chalcopyrite AgInSe2 (space group I-42d), uniaxially strained by +2.4% along [001], zero transverse strain / GW (G₀W₀@HSE06) / calculated minimum vertical band gap 0.975 eV / median photon energy hν for optical transitions 5.015 eV [experiment: unstrained AgInSe2 (I-42d): band gap 1.2 eV]
Ga5P2AsSb2 (space group I-4m2) / SCAN0 / calculated minimum vertical band gap 1.726 eV
InGaAlSb3 (space group Cc) / HSE06 / calculated minimum vertical band gap 1.055 eV
AgRhS2 (space group R-3m) / r²SCAN+D3(BJ)-ATM+SOC / calculated minimum vertical band gap 1.181 eV
K3NaCl4 (space group Cmmm) / GW (G₀W₀@HSE06) / calculated minimum vertical band gap 8.438 eV
C6H6BIO2 (space group P-1), at 1.5 GPa / DD-r²SCANH / calculated minimum vertical band gap 5.462 eV
HfTiGe2O8 (space group I-4) / PBEsol / calculated minimum vertical band gap 2.668 eV
LiLuNiPb (space group F-43m), (001) biaxial strain, ε∥ = +1.5%, ε⊥ = 0 / PBE0-1/3 / calculated minimum vertical band gap 1.440 eV